First-principles data

[HSE] CuPd3F9 (Cc): calculated Eg (direct) = 2.52 eV
[HSE] Gd2CdO4 (Fd-3m): calculated Eg (direct) = 3.77 eV, calculated band gap in the presence of spin-orbit coupling = 3.74 eV